DFT results

According to r²SCAN, CaInZn10 (space group Pmmm, #47) has a hull distance of 110 meV/atom, a cohesive energy of 1.70 eV atom⁻¹, a DOS at the Fermi level of 0.30 per eV per atom, a band-structure Sommerfeld coefficient γ_band of 8.4 mJ/(mol K²) and a mass per unit volume of 6.59 g/cm3. At the r²SCAN level, AuFe4 (space group I4/m, #87) shows a hull distance of 40 meV/atom, a cohesive energy of 4.38 eV atom⁻¹, a DOS at the Fermi level of 0.61 per eV per atom, a band-structure Sommerfeld coefficient γ_band of 7.20 mJ/(mol K²), a mass per unit volume of 10.66 g/cm3 and a formation enthalpy with spin-orbit coupling of 0.024 eV atom⁻¹. At the r²SCAN level, As8Ca4Hf3Sc (space group R-3m, #166) shows a hull distance of 10 meV/atom, a cohesive energy of 4.77 eV atom⁻¹, a DOS at the Fermi level of 0.17 per eV per atom, a band-structure Sommerfeld coefficient γ_band of 6.6 mJ/(mol K²), a mass per unit volume of 6.08 g/cm3 and a formation enthalpy with spin-orbit coupling of -1.369 eV atom⁻¹. According to r²SCAN, Sc2PdGe2 (space group P4/mbm) has a hull distance of 27 meV/atom, a cohesive energy of 4.90 eV atom⁻¹, a DOS at the Fermi level of 0.59 per eV per atom, a band-structure Sommerfeld coefficient γ_band of 6.90 mJ/(mol K²) and a mass per unit volume of 6.35 g/cm3. At the r²SCAN level, SrAuGa2Sn (space group Imm2) shows a hull distance of 14 meV/atom, a cohesive energy of 3.38 eV atom⁻¹, a DOS at the Fermi level of 0.30 per eV per atom, a band-structure Sommerfeld coefficient γ_band of 3.50 mJ/(mol K²), a mass per unit volume of 7.78 g/cm3 and a formation enthalpy with spin-orbit coupling of -0.555 eV atom⁻¹. At the r²SCAN level, Ba3Zn4Ge2 (space group C2/m) shows a hull distance of 42 meV/atom, a cohesive energy of 2.64 eV atom⁻¹, a DOS at the Fermi level of 0.44 per eV per atom, a band-structure Sommerfeld coefficient γ_band of 9.36 mJ/(mol K²) and a mass per unit volume of 5.41 g/cm3. According to r²SCAN, CoRh2Y6 (space group P21/c, #14) has a hull distance of 63 meV/atom, a cohesive energy of 4.90 eV atom⁻¹, a DOS at the Fermi level of 0.78 per eV per atom, a band-structure Sommerfeld coefficient γ_band of 16.65 mJ/(mol K²) and a mass per unit volume of 5.80 g/cm3. According to r²SCAN, InNiS2 (space group Cc, #9) has a hull distance of 84 meV/atom, a cohesive energy of 3.78 eV atom⁻¹, a DOS at the Fermi level of 0.20 per eV per atom, a band-structure Sommerfeld coefficient γ_band of 1.92 mJ/(mol K²) and a mass per unit volume of 4.79 g/cm3. According to r²SCAN, AuHfZn2 (space group Cmcm, #63) has a hull distance of 21 meV/atom, a cohesive energy of 3.53 eV atom⁻¹, a DOS at the Fermi level of 0.39 per eV per atom, a band-structure Sommerfeld coefficient γ_band of 3.64 mJ/(mol K²), a mass per unit volume of 12.6 g/cm3 and a formation enthalpy with spin-orbit coupling of -0.372 eV atom⁻¹. According to r²SCAN, Co6LaY (space group R3m, #160) has a hull distance of 82 meV/atom, a cohesive energy of 4.56 eV atom⁻¹, a DOS at the Fermi level of 0.82 per eV per atom, a band-structure Sommerfeld coefficient γ_band of 15.44 mJ/(mol K²) and a mass per unit volume of 7.91 g/cm3. According to r²SCAN+U, Mn2Na2O6Rh (space group C2/m, #12) has a hull distance of 27 meV/atom, a DOS at the Fermi level of 0.28 per eV per atom, a band-structure Sommerfeld coefficient γ_band of 7.2 mJ/(mol K²) and a mass per unit volume of 4.71 g/cm3. According to r²SCAN, Rh3PtIn4 (space group I4/mmm) has a hull distance of 49 meV/atom, a cohesive energy of 4.44 eV atom⁻¹, a DOS at the Fermi level of 0.45 per eV per atom, a band-structure Sommerfeld coefficient γ_band of 8.40 mJ/(mol K²), a mass per unit volume of 11.93 g/cm3 and a formation enthalpy with spin-orbit coupling of -0.483 eV atom⁻¹. At the r²SCAN level, Co3Zn2Ga2 (space group R-3m) shows a hull distance of 132 meV/atom, a cohesive energy of 3.26 eV atom⁻¹, a DOS at the Fermi level of 0.55 per eV per atom, a band-structure Sommerfeld coefficient γ_band of 9.10 mJ/(mol K²) and a mass per unit volume of 8.23 g/cm3. According to r²SCAN, Nb6SbTa (space group Amm2, #38) has a hull distance of 76 meV/atom, a cohesive energy of 6.26 eV atom⁻¹, a DOS at the Fermi level of 0.74 per eV per atom, a band-structure Sommerfeld coefficient γ_band of 14.00 mJ/(mol K²), a mass per unit volume of 9.75 g/cm3 and a formation enthalpy with spin-orbit coupling of -0.125 eV atom⁻¹. According to r²SCAN, Ba6Pd2N (space group P21/c) has a hull distance of 49 meV/atom, a cohesive energy of 3.25 eV atom⁻¹, a DOS at the Fermi level of 0.73 per eV per atom, a band-structure Sommerfeld coefficient γ_band of 15.57 mJ/(mol K²) and a mass per unit volume of 5.14 g/cm3. According to r²SCAN, CuMg3Pd (space group Cmcm, #63) has a hull distance of 38 meV/atom, a cohesive energy of 2.95 eV atom⁻¹, a DOS at the Fermi level of 0.30 per eV per atom, a band-structure Sommerfeld coefficient γ_band of 3.55 mJ/(mol K²) and a mass per unit volume of 4.79 g/cm3. According to r²SCAN, Ga3Sc2Zn (space group P3m1, #156) has a hull distance of 1 meV/atom, a cohesive energy of 3.63 eV atom⁻¹, a DOS at the Fermi level of 0.43 per eV per atom, a band-structure Sommerfeld coefficient γ_band of 6.12 mJ/(mol K²) and a mass per unit volume of 5.79 g/cm3. At the r²SCAN+rVV10 level, As5La8S3 (space group R-3m, #166) shows a hull distance of 2 meV/atom, a cohesive energy of 5.75 eV atom⁻¹, a DOS at the Fermi level of 0.34 per eV per atom, a band-structure Sommerfeld coefficient γ_band of 13.0 mJ/(mol K²) and a mass per unit volume of 5.89 g/cm3. According to r²SCAN, C3Hf2Ta2 (space group C2/m, #12) has a hull distance of 63 meV/atom, a cohesive energy of 8.21 eV atom⁻¹, a DOS at the Fermi level of 0.27 per eV per atom, a band-structure Sommerfeld coefficient γ_band of 4.55 mJ/(mol K²), a mass per unit volume of 13.59 g/cm3 and a formation enthalpy with spin-orbit coupling of -0.860 eV atom⁻¹. At the r²SCAN level, NaPdPb (space group Fmmm) shows a hull distance of 0.0 meV/atom, a cohesive energy of 3.00 eV atom⁻¹, a DOS at the Fermi level of 0.40 per eV per atom, a band-structure Sommerfeld coefficient γ_band of 2.85 mJ/(mol K²), a mass per unit volume of 8.35 g/cm3 and a formation enthalpy with spin-orbit coupling of -0.330 eV atom⁻¹. According to r²SCAN, AuLa2Pd2 (space group Cmmm, #65) has a hull distance of 3 meV/atom, a cohesive energy of 4.78 eV atom⁻¹, a DOS at the Fermi level of 0.68 per eV per atom, a band-structure Sommerfeld coefficient γ_band of 8.05 mJ/(mol K²), a mass per unit volume of 9.55 g/cm3 and a formation enthalpy with spin-orbit coupling of -0.889 eV atom⁻¹. According to r²SCAN, AsC2PTa4 (space group P-6m2, #187) has a hull distance of 14 meV/atom, a cohesive energy of 7.41 eV atom⁻¹, a DOS at the Fermi level of 0.30 per eV per atom, a band-structure Sommerfeld coefficient γ_band of 5.60 mJ/(mol K²), a mass per unit volume of 12.81 g/cm3 and a formation enthalpy with spin-orbit coupling of -0.744 eV atom⁻¹. At the r²SCAN level, Mg23SY6 (space group Fm-3m, #225) shows a hull distance of 0.0 meV/atom, a cohesive energy of 2.47 eV atom⁻¹, a DOS at the Fermi level of 0.59 per eV per atom, a band-structure Sommerfeld coefficient γ_band of 41.4 mJ/(mol K²) and a mass per unit volume of 2.59 g/cm3. According to r²SCAN, Cr5Te6 (space group P-31c, #163) has a hull distance of 3 meV/atom, a cohesive energy of 3.26 eV atom⁻¹, a DOS at the Fermi level of 0.39 per eV per atom, a band-structure Sommerfeld coefficient γ_band of 10.0 mJ/(mol K²), a mass per unit volume of 6.28 g/cm3 and a formation enthalpy with spin-orbit coupling of -0.430 eV atom⁻¹. At the r²SCAN level, Co2NiZr5 (space group I4/mcm, #140) shows a hull distance of 116 meV/atom, a cohesive energy of 5.48 eV atom⁻¹, a DOS at the Fermi level of 1.10 per eV per atom, a band-structure Sommerfeld coefficient γ_band of 20.64 mJ/(mol K²) and a mass per unit volume of 7.30 g/cm3. According to r²SCAN, B2C2La (space group P4/mbm, #127) has a hull distance of 0.0 meV/atom, a cohesive energy of 6.83 eV atom⁻¹, a DOS at the Fermi level of 0.18 per eV per atom, a band-structure Sommerfeld coefficient γ_band of 2.10 mJ/(mol K²) and a mass per unit volume of 5.27 g/cm3. At the r²SCAN level, PtSc2Se (space group Cmcm, #63) shows a hull distance of 16 meV/atom, a cohesive energy of 5.63 eV atom⁻¹, a DOS at the Fermi level of 0.70 per eV per atom, a band-structure Sommerfeld coefficient γ_band of 6.60 mJ/(mol K²), a mass per unit volume of 7.65 g/cm3 and a formation enthalpy with spin-orbit coupling of -1.559 eV atom⁻¹. At the r²SCAN level, GaPt9Zn2 (space group P4/mmm, #123) shows a hull distance of 11 meV/atom, a cohesive energy of 5.13 eV atom⁻¹, a DOS at the Fermi level of 0.77 per eV per atom, a band-structure Sommerfeld coefficient γ_band of 21.8 mJ/(mol K²), a mass per unit volume of 18.26 g/cm3 and a formation enthalpy with spin-orbit coupling of -0.362 eV atom⁻¹. At the r²SCAN level, NiP4 (space group P21/c, #14) shows a hull distance of 42 meV/atom, a cohesive energy of 3.86 eV atom⁻¹, a DOS at the Fermi level of 0.46 per eV per atom, a band-structure Sommerfeld coefficient γ_band of 5.40 mJ/(mol K²) and a mass per unit volume of 4.02 g/cm3. At the r²SCAN+rVV10 level, BaCdSb2 (space group I4/mmm, #139) shows a hull distance of 16 meV/atom, a cohesive energy of 3.05 eV atom⁻¹, a DOS at the Fermi level of 0.15 per eV per atom, a band-structure Sommerfeld coefficient γ_band of 1.40 mJ/(mol K²), a mass per unit volume of 6.45 g/cm3 and a formation enthalpy with spin-orbit coupling of -0.767 eV atom⁻¹. Experiment gives it a density of 6.56 g/cm³ (SrZnBi2 type, single crystal, X-ray density, X-ray diffraction). At the r²SCAN level, Ba2AuZn (space group Amm2) shows a hull distance of 18 meV/atom, a cohesive energy of 2.72 eV atom⁻¹, a DOS at the Fermi level of 0.82 per eV per atom, a band-structure Sommerfeld coefficient γ_band of 7.72 mJ/(mol K²), a mass per unit volume of 6.45 g/cm3 and a formation enthalpy with spin-orbit coupling of -0.484 eV atom⁻¹. According to r²SCAN+rVV10, As2BiTe3Y6 (space group C2/m, #12) has a hull distance of 20 meV/atom, a cohesive energy of 5.15 eV atom⁻¹, a DOS at the Fermi level of 0.33 per eV per atom, a band-structure Sommerfeld coefficient γ_band of 9.2 mJ/(mol K²), a mass per unit volume of 6.33 g/cm3 and a formation enthalpy with spin-orbit coupling of -1.622 eV atom⁻¹.